First-principles data

O9 Re2 V1 (space group Cmc21) | r2SCAN+U+rVV10 | field gradient Vzz (V): 0.77 ×10²¹ V/m² | field gradient's asymmetry (V): 0.65 | quadrupole coupling size (V): 0.974 MHz | highest NQR line (V): 0.200 MHz